Crystal & Symmetry & Functional & Result \\
\hline
monoclinic LuHfF$_{7}$ & P2$_{1}$ & DFT-r2SCAN & theoretical lowest direct energy gap with spin–orbit effects 6.59 eV \\
monoclinic InGa$_{2}$Te$_{3}$ & Cm & rVV10 & softest optical mode frequency at q = 0 (negative if unstable) 33.29 cm⁻¹ \\
hexagonal lanthanum sesquioxide & - & DFT-PBEsol & softest optical mode frequency at q = 0 (negative if unstable) 104.0 cm⁻¹; average lattice thermal conductivity at 300 K 4.117 W m⁻¹ K⁻¹; 300 K lattice thermal conductivity (LTC) transverse to the c axis 4.160 W m⁻¹ K⁻¹; lattice contribution to the c-axis thermal conductivity at 300 K 4.031 W m⁻¹ K⁻¹; average κ$_{L}$ at 300 K (isotopically pure) 4.118 W m⁻¹ K⁻¹ \\
orthorhombic Ce$_{3}$InS$_{6}$ & P2$_{1}$2$_{1}$2 & DFT-r2SCAN & enthalpy of formation -2.02 eV per atom \\
Zr4CSb2P & P-3m1 & DFT-r2SCAN & N(E$_{F}$) including spin-orbit coupling 0.54 per eV per atom \\
cubic MgAl$_{2}$O$_{4}$(110)/tetragonal MnF$_{2}$(100) interface & - & r²SCAN+rVV10 & work of separation 1.33 J m-2; shortest film–substrate distance 1.91 Å; dipole-induced potential shift at the interface -0.244 eV \\
hexagonal Sc$_{2}$SbBi & P6$_{3}$/mmc & revTPSS & electronic density of states near the Fermi level (within about 0.4 eV) 0.285 states/eV per atom \\
cubic KIrIn$_{3}$ & Pm$\bar{3}$m & DFT-r2SCAN & K 3p orbital occupancy per atom 6.0; potassium 3p band centre (filled states only, Fermi level at zero) -16.05 eV; Ir 5d orbital occupancy per atom 8.1; iridium 5d band centre (filled states only, Fermi level at zero) -3.39 eV; In 5s orbital occupancy per atom 1.3; indium 5s band centre (filled states only, Fermi level at zero) -6.05 eV \\
triclinic MgV$_{5}$O$_{12}$ & P1 & r²SCAN+U & elastic tensor component C$_{11}$ 115 GPa; elastic tensor component C$_{12}$ 49.1 GPa; elastic tensor component C$_{13}$ 48.9 GPa; elastic tensor component C$_{22}$ 131 GPa; elastic tensor component C$_{23}$ 31.9 GPa; elastic tensor component C$_{33}$ 121 GPa \\
triclinic CsVSSe$_{2}$ & P$\bar{1}$ & DFT-r2SCAN & largest local spin magnetic moment μ$_{spin}$ 1.030 μ_B \\
cubic NbFe$_{4}$Pd & F$\bar{4}$3m & r²SCAN+rVV10 & cell volume per atom 13.1 A^3/atom \\
triclinic RbPuSn$_{2}$Br$_{8}$ & P$\bar{1}$ & r²SCAN+U & theoretical smallest direct band-gap energy E$_{g}$,dir 1.84 eV; theoretical band gap including spin-orbit coupling 1.75 eV \\
monoclinic Mn$_{3}$O$_{4}$F$_{2}$ & P2$_{1}$/c & r²SCAN+U & energy above the convex hull 55 meV per atom; density 4.76 g/cm^3 \\
tetragonal Hf$_{2}$NbNi & P4/mmm & DFT-r2SCAN & mean Bader atomic volume of hafnium 16.0 Å^3; mean Bader atomic volume of niobium 21.7 Å^3; mean Bader atomic volume of nickel 18.0 Å^3 \\
monoclinic AgGa$_{4}$Al$_{3}$ & C2/m & DFT-r2SCAN & mean Bader charge on silver atoms -0.82 e; mean Bader charge on gallium atoms -0.31 e; mean Bader charge on aluminum atoms 0.68 e \\
tetragonal SrCa$_{2}$SnN & P4/mmm & r²SCAN+rVV10 & absolute value of eQV_zz/h at the nitrogen nucleus 0.131 MHz; highest NQR transition frequency for N 0.098 MHz \\